First-principles data

AgBi₂CuO₂S₂ (P4̄m2), oxygen vacancy defect, site 1d at 0 0 0.5, in the growth that favours it most | r2SCAN with HSE06 band edges (remark: further charges may be stable; By its imaginary polar vibration the perfect crystal would distort at 0 K, and these numbers are for the undistorted form) | formation energy in the 0 charge state with the Fermi level at the valence band maximum 1.57 eV
chalcopyrite AgInS2 (I-42d), Tm on Ag's site, in the growth that favours it most | r2SCAN with HSE06 band edges (remark: further charges may be stable) | formation energy in the +2 charge state with the Fermi level at the valence band maximum -0.24 eV | formation energy in the +1 charge state with the Fermi level at the valence band maximum 1.13 eV | formation energy in the 0 charge state with the Fermi level at the valence band maximum 2.58 eV
Ba3CaSi2 (Ibam), Li on Ca's site, in the growth that favours it most | r2SCAN with HSE06 band edges | formation energy in the 0 charge state with the Fermi level at the valence band maximum 0.58 eV | formation energy in the -1 charge state with the Fermi level at the valence band maximum 0.59 eV
InGaN2 (I-42d), In on Ga's site, in equilibrium with the phases into which the crystal would decompose | r2SCAN with HSE06 band edges | formation energy in the 0 charge state with the Fermi level at the valence band maximum 0.26 eV
spinel ZnGa2O4 (Fd-3m), Zn vacancy, in the growth that favours it most | r2SCAN with HSE06 band edges | formation energy in the +4 charge state with the Fermi level at the valence band maximum 1.09 eV | formation energy in the +3 charge state with the Fermi level at the valence band maximum 1.62 eV | formation energy in the +2 charge state with the Fermi level at the valence band maximum 2.24 eV | formation energy in the -1 charge state with the Fermi level at the valence band maximum 5.99 eV | formation energy in the -2 charge state with the Fermi level at the valence band maximum 7.94 eV
yttrium oxide fluoride (YOF) (Pnma), carbon replacing oxygen, in the growth that favours it most | r2SCAN with HSE06 band edges | formation energy in the +4 charge state with the Fermi level at the valence band maximum -7.48 eV | formation energy in the +3 charge state with the Fermi level at the valence band maximum -4.71 eV | formation energy in the +1 charge state with the Fermi level at the valence band maximum 0.72 eV | formation energy in the -1 charge state with the Fermi level at the valence band maximum 7.69 eV | formation energy in the -2 charge state with the Fermi level at the valence band maximum 11.97 eV
copper(I) dicyanamide (CuC₂N₃) (Cmcm), silver replacing copper, in equilibrium with the phases into which the crystal would decompose | r2SCAN+rVV10 with HSE06 band edges | formation energy in the 0 charge state with the Fermi level at the valence band maximum 0.50 eV | formation energy in the -1 charge state with the Fermi level at the valence band maximum 4.45 eV
zinc tungsten oxide (ZnWO₄) (P2/c), oxygen vacancy defect, site 4g at 0.28 0.39 0.06, in the growth that favours it most | r2SCAN with HSE06 band edges (remark: further charges may be stable) | formation energy in the +2 charge state with the Fermi level at the valence band maximum -4.43 eV | formation energy in the +1 charge state with the Fermi level at the valence band maximum -1.26 eV | formation energy in the 0 charge state with the Fermi level at the valence band maximum 2.15 eV | formation energy in the -1 charge state with the Fermi level at the valence band maximum 6.23 eV | formation energy in the -2 charge state with the Fermi level at the valence band maximum 10.33 eV
triclinic ruthenium tetraphosphide, sulfur replacing phosphorus, site 2i at 0.27 0.43 0.45, in the growth that favours it most | r2SCAN with HSE06 band edges (remark: further charges may be stable) | formation energy in the +1 charge state with the Fermi level at the valence band maximum -0.32 eV | formation energy in the 0 charge state with the Fermi level at the valence band maximum 1.59 eV
CaCuN (P4₂/mmc), calcium on the copper site, in the growth that favours it most | r2SCAN with HSE06 band edges (remark: further charges may be stable) | formation energy in the 0 charge state with the Fermi level at the valence band maximum 2.00 eV
Ge₃O₄ (P4₂/mbc), nitrogen replacing oxygen, site 8h at 0.1 0.62 0, in the growth that favours it most | r2SCAN with HSE06 band edges (remark: further charges may be stable) | formation energy in the 0 charge state with the Fermi level at the valence band maximum 1.49 eV | formation energy in the -1 charge state with the Fermi level at the valence band maximum 2.37 eV
gallium mononitride (GaN), antimony replacing gallium, in the growth that favours it most | r2SCAN with HSE06 band edges (remark: further charges may be stable) | formation energy in the +2 charge state with the Fermi level at the valence band maximum -0.24 eV | formation energy in the +1 charge state with the Fermi level at the valence band maximum 2.22 eV | formation energy in the 0 charge state with the Fermi level at the valence band maximum 5.01 eV